Task: estimate the r²SCAN+U, with HSE06's ε∞ result for tetragonal Na<sub>2</sub>CoV<sub>2</sub>O<sub>7</sub> (space group P-42<sub>1</sub>m).
Answer: highest vibration at Γ, with the longitudinal shift 991 cm⁻¹

Q: What does r²SCAN, with HSE06's ε∞ give for monoclinic BaRuO<sub>4</sub> (space group P2<sub>1</sub>/c)?
A: The highest vibration at Γ, with the longitudinal shift is 867 cm⁻¹ and the static birefringence is 1.31.